formula; space group; functional; result
cubic Fe₂₁Al₂B₆; Fm3̄m; r²SCAN+DMFT at 600 K with a fixed double counting; "change in resistivity ρ on lowering the assumed scattering rate from Γ to Γ/10 7 %; DMFT-calculated S²/ρ in the PM phase at 600 K 0.0 μW/(cm K²); κel (DMFT, PM phase, T = 600 K) 15.7 W/(m·K)"
tetragonal Fe₅GeB₂; I4/mcm; r²SCAN+DMFT at 600 K with a fixed double counting; "change in resistivity ρ on lowering the assumed scattering rate from Γ to Γ/10 5 %; κel (DMFT, PM phase, T = 600 K) 11.3 W/(m·K)"